Computed values

formula & symmetry & method & theoretical smallest direct band-gap energy E_g,dir [eV] & theoretical electronic band gap E_g with SOC included [eV] \\
\hline
C14H10ClNO6 & P-1, no. 2 & hybrid DFT (HSE06) & 4.16 & 4.16 \\